Calculated properties

We ran r2SCAN on monoclinic Mg₃Zn₃Ga in No. 12 and found that its absorption cross section per unit volume of a small sphere in water from 400 to 700 nm is 7.1 μm²/μm³ and its absorption cross section per unit volume of a small sphere in water from 700 to 1350 nm is 2.4 μm²/μm³.
When Y2Zn5Ga3 in Ibam is calculated with r2SCAN, the absorption cross section per unit volume of a small sphere in water from 400 to 700 nm is 14 μm²/μm³ and the absorption cross section per unit volume of a small sphere in water from 700 to 1350 nm is 6.0 μm²/μm³.
We ran r2SCAN on cubic YRh₄Ag in No. 216 and found that its absorption cross section per unit volume of a small sphere in water from 400 to 700 nm is 16 μm²/μm³ and its absorption cross section per unit volume of a small sphere in water from 700 to 1350 nm is 2.6 μm²/μm³.
When trigonal PdAuBi₂ in No. 164 is calculated with r2SCAN, the absorption cross section per unit volume of a small sphere in water from 400 to 700 nm is 15 μm²/μm³ and the absorption cross section per unit volume of a small sphere in water from 700 to 1350 nm is 3.1 μm²/μm³.
When rocksalt americium monosulfide is calculated with r2SCAN, the absorption cross section per unit volume of a small sphere in water from 400 to 700 nm is 20 μm²/μm³ and the absorption cross section per unit volume of a small sphere in water from 700 to 1350 nm is 9.1 μm²/μm³.
When orthorhombic NiBi₃ in No. 62 is calculated with r2SCAN+rVV10, the absorption cross section per unit volume of a small sphere in water from 400 to 700 nm is 11 μm²/μm³ and the absorption cross section per unit volume of a small sphere in water from 700 to 1350 nm is 4.4 μm²/μm³.
We ran r2SCAN on tetragonal CoAl₂ in No. 139 and found that its absorption cross section per unit volume of a small sphere in water from 400 to 700 nm is 9.1 μm²/μm³ and its absorption cross section per unit volume of a small sphere in water from 700 to 1350 nm is 3.8 μm²/μm³.
When orthorhombic Cu₃Si (tricopper silicide) in No. 25 is calculated with r2SCAN, the absorption cross section per unit volume of a small sphere in water from 400 to 700 nm is 17 μm²/μm³ and the absorption cross section per unit volume of a small sphere in water from 700 to 1350 nm is 3.8 μm²/μm³.
We ran r2SCAN on tetragonal NaPdH₂ in No. 123 and found that its absorption cross section per unit volume of a small sphere in water from 400 to 700 nm is 48 μm²/μm³ and its absorption cross section per unit volume of a small sphere in water from 700 to 1350 nm is 8.6 μm²/μm³.
When cubic V₆AuAs in No. 200 is calculated with r2SCAN, the absorption cross section per unit volume of a small sphere in water from 400 to 700 nm is 10 μm²/μm³ and the absorption cross section per unit volume of a small sphere in water from 700 to 1350 nm is 3.1 μm²/μm³.
When tetragonal ZrPt₂Ag in No. 139 is calculated with r2SCAN, the absorption cross section per unit volume of a small sphere in water from 400 to 700 nm is 10 μm²/μm³ and the absorption cross section per unit volume of a small sphere in water from 700 to 1350 nm is 4.2 μm²/μm³.
When tetragonal HoIr₂Si₂ in No. 139 is calculated with r2SCAN, the absorption cross section per unit volume of a small sphere in water from 400 to 700 nm is 18 μm²/μm³ and the absorption cross section per unit volume of a small sphere in water from 700 to 1350 nm is 5.3 μm²/μm³.
When tetragonal Ca₂Pd₃AuGa₄ in No. 115 is calculated with r2SCAN, the absorption cross section per unit volume of a small sphere in water from 400 to 700 nm is 35 μm²/μm³ and the absorption cross section per unit volume of a small sphere in water from 700 to 1350 nm is 3.2 μm²/μm³.
We ran r2SCAN on Ca2InN in R-3m and found that its absorption cross section per unit volume of a small sphere in water from 400 to 700 nm is 37 μm²/μm³ and its absorption cross section per unit volume of a small sphere in water from 700 to 1350 nm is 4.1 μm²/μm³.
When tetragonal Ti₄Fe₅Al in No. 123 is calculated with r2SCAN, the absorption cross section per unit volume of a small sphere in water from 400 to 700 nm is 6.9 μm²/μm³ and the absorption cross section per unit volume of a small sphere in water from 700 to 1350 nm is 2.3 μm²/μm³.
When tetragonal Ti₂MnAl in No. 123 is calculated with r2SCAN, the absorption cross section per unit volume of a small sphere in water from 400 to 700 nm is 7.3 μm²/μm³ and the absorption cross section per unit volume of a small sphere in water from 700 to 1350 nm is 2.9 μm²/μm³.
When ScZr3Pd12 in P4/mmm is calculated with r2SCAN, the absorption cross section per unit volume of a small sphere in water from 400 to 700 nm is 7.4 μm²/μm³ and the absorption cross section per unit volume of a small sphere in water from 700 to 1350 nm is 1.3 μm²/μm³.
We ran r2SCAN on orthorhombic GdRu₂SiC in No. 63 and found that its absorption cross section per unit volume of a small sphere in water from 400 to 700 nm is 14 μm²/μm³ and its absorption cross section per unit volume of a small sphere in water from 700 to 1350 nm is 6.5 μm²/μm³.
We ran r2SCAN on orthorhombic Au₂PdAl in No. 63 and found that its absorption cross section per unit volume of a small sphere in water from 400 to 700 nm is 21 μm²/μm³ and its absorption cross section per unit volume of a small sphere in water from 700 to 1350 nm is 4.5 μm²/μm³.
When tetragonal Ta₂Nb₂Pd in No. 139 is calculated with r2SCAN, the absorption cross section per unit volume of a small sphere in water from 400 to 700 nm is 14 μm²/μm³ and the absorption cross section per unit volume of a small sphere in water from 700 to 1350 nm is 3.2 μm²/μm³.
When tetragonal Pt₈In₂Sb in No. 123 is calculated with r2SCAN, the absorption cross section per unit volume of a small sphere in water from 400 to 700 nm is 13 μm²/μm³ and the absorption cross section per unit volume of a small sphere in water from 700 to 1350 nm is 2.3 μm²/μm³.
We ran r2SCAN on YCrMnSi2 in I-4m2 and found that its absorption cross section per unit volume of a small sphere in water from 400 to 700 nm is 12 μm²/μm³ and its absorption cross section per unit volume of a small sphere in water from 700 to 1350 nm is 4.2 μm²/μm³.
When tetragonal CaRhGa₃ in No. 107 is calculated with r2SCAN, the absorption cross section per unit volume of a small sphere in water from 400 to 700 nm is 25 μm²/μm³ and the absorption cross section per unit volume of a small sphere in water from 700 to 1350 nm is 3.6 μm²/μm³.
We ran r2SCAN on hexagonal Ca₃AuIn₃Sn₂ in No. 189 and found that its absorption cross section per unit volume of a small sphere in water from 400 to 700 nm is 14 μm²/μm³ and its absorption cross section per unit volume of a small sphere in water from 700 to 1350 nm is 3.3 μm²/μm³.
We ran r2SCAN on hexagonal Sc₆NbTe₂ in No. 189 and found that its absorption cross section per unit volume of a small sphere in water from 400 to 700 nm is 18 μm²/μm³ and its absorption cross section per unit volume of a small sphere in water from 700 to 1350 nm is 4.5 μm²/μm³.
We ran r2SCAN on cubic NaPd₃O₄ in No. 223 and found that its absorption cross section per unit volume of a small sphere in water from 400 to 700 nm is 18 μm²/μm³ and its absorption cross section per unit volume of a small sphere in water from 700 to 1350 nm is 9.6 μm²/μm³.
When LaRhPtIn in P-3m1 is calculated with r2SCAN, the absorption cross section per unit volume of a small sphere in water from 400 to 700 nm is 19 μm²/μm³ and the absorption cross section per unit volume of a small sphere in water from 700 to 1350 nm is 5.8 μm²/μm³.
When cubic U₄Tc₇Si₆ in No. 229 is calculated with r2SCAN, the absorption cross section per unit volume of a small sphere in water from 400 to 700 nm is 9.3 μm²/μm³ and the absorption cross section per unit volume of a small sphere in water from 700 to 1350 nm is 2.9 μm²/μm³.
When PrRhSi2 in Cmcm is calculated with r2SCAN, the absorption cross section per unit volume of a small sphere in water from 400 to 700 nm is 18 μm²/μm³ and the absorption cross section per unit volume of a small sphere in water from 700 to 1350 nm is 8.1 μm²/μm³.
When Ni2IrZn3 in P-3m1 is calculated with r2SCAN, the absorption cross section per unit volume of a small sphere in water from 400 to 700 nm is 20 μm²/μm³ and the absorption cross section per unit volume of a small sphere in water from 700 to 1350 nm is 4.8 μm²/μm³.
We ran r2SCAN on orthorhombic Nb₆MoIr in No. 38 and found that its absorption cross section per unit volume of a small sphere in water from 400 to 700 nm is 11 μm²/μm³ and its absorption cross section per unit volume of a small sphere in water from 700 to 1350 nm is 2.9 μm²/μm³.
When orthorhombic PdAu₂Zn₈ in No. 44 is calculated with r2SCAN, the absorption cross section per unit volume of a small sphere in water from 400 to 700 nm is 13 μm²/μm³ and the absorption cross section per unit volume of a small sphere in water from 700 to 1350 nm is 3.2 μm²/μm³.